Q: What does DFT-r2SCAN give for a random mixed crystal of Y$_5$Ge$_{0.75}$Ga$_{2.25}$ (space group P6$_3$/mcm, no. 193)?
A: The mean nearest-neighbour Y–Ge distance is 3.06 Å and the mean nearest-neighbour Y–Ga distance is 3.07 Å.

Q: What does DFT-r2SCAN give for a random mixed crystal of GdGa$_{0.125}$Sc$_{0.875}$O$_3$ (space group Pnma, no. 62)?
A: The mean nearest-neighbour Ga–O distance is 2.02 Å and the mean nearest-neighbour Sc–O distance is 2.10 Å.

Task: estimate the DFT-r2SCAN result for a random mixed crystal of La$_{0.267}$Y$_{0.733}$Ir$_3$B$_2$ (space group P6/mmm, no. 191).
Answer: mean separation between nearest-neighbor lanthanum atoms 3.10 Å, mean nearest-neighbour La–Y distance 3.13 Å, mean nearest-neighbour La–Ir distance 3.18 Å, mean nearest-neighbour La–B distance 3.16 Å, mean separation between nearest-neighbor yttrium atoms 3.12 Å and mean nearest-neighbour Y–Ir distance 3.14 Å

Task: estimate the DFT-r2SCAN result for a random mixed crystal of BaZr$_{0.762}$Ti$_{0.238}$O$_3$ (space group Pm$\bar{3}$m, no. 221).
Answer: mean nearest-neighbour Zr–O distance 2.10 Å and mean nearest-neighbour Ti–O distance 2.02 Å